compound; space group; theory; result
AlF3; P42/mnm; r²SCAN; "modulus of rigidity 55 GPa; Young's modulus of elasticity 135 GPa"
Ca₃Pb; Pm3̄m, No. 221; r²SCAN; "modulus of rigidity 28.8 GPa; Young's modulus of elasticity 65.2 GPa; Poisson's ratio ν 0.13; ρ 4.25 g/cm3; bulk modulus B 29.6 GPa; universal anisotropy index A^U 0.06"
Ni₃Sb₅; Cmc2₁, No. 36; r²SCAN; "modulus of rigidity 49 GPa; Young's modulus of elasticity 127 GPa"
CaLaRu₆B₄; Pmmm, No. 47; r²SCAN; "modulus of rigidity 93.8 GPa; Young's modulus of elasticity 246 GPa; Poisson's ratio ν 0.31; ρ 8.60 g/cm3; bulk modulus B 216 GPa; universal anisotropy index A^U 0.21"